First-principles data

Crystal & Symmetry & System & Functional & VBM depth below vacuum [eV] \\
\hline
La2ZrS5 & Pnma & (001) surface & r2SCAN+rVV10 & 6.18 \\